compound, space group, theory, ΔEf [eV atom⁻¹]
In₂SnF₄ (indium tin fluoride), "I4/mmm, #139", rVV10, -2.07
La₂MnCo₃As₄ (lanthanum manganese cobalt arsenide), "P4̄m2, #115", SevenNet-0 (machine-learned potential), -0.77